trigonal SrCoO6Br in P312, no. 149 by r2SCAN => volume of the conventional unit cell 111.9 Å³, number of atoms in the cell 9